Computed values

crystal; space group; case; theory; remark; result
HgAg₂SiS₄; Pmn2₁, orthorhombic; holes; r2SCAN with spin–orbit coupling; The undoped crystal's own electrons and holes change the coefficient by 10 μV/K or more up to 10¹⁸ per cm³ at 900 K, and the second set's often at heavier doping and lower temperature too. Those values hang on the gap, and on giving electrons and holes the same relaxation time. r2SCAN usually makes a gap too narrow. HSE06 gives these bands a gap of 1.65 eV; "highest power factor over relaxation time (300 K) 5.7 ×10¹⁰ W/(m K² s); highest power factor over relaxation time (600 K) 16 ×10¹⁰ W/(m K² s); highest power factor over relaxation time (900 K) 25 ×10¹⁰ W/(m K² s)"
Zn₃MgY₂; P3̄m1, trigonal; -; r²SCAN; metallic, and in good metals electrons carry most of the heat; "bulk over shear modulus 1.75; longitudinal sound speed 4.61 km/s; transverse sound speed 2.62 km/s; mean sound speed 2.92 km/s; Debye temperature 316 K; minimum lattice thermal conductivity 0.73 W/(m K)"
C4H6N2O; C2/c; -; r2SCAN+rVV10; -; mean electron mass 6.20 m_e
SnInPt₄Th₂; P3̄m1, trigonal; -; r²SCAN; -; net moment 0.0 μB/atom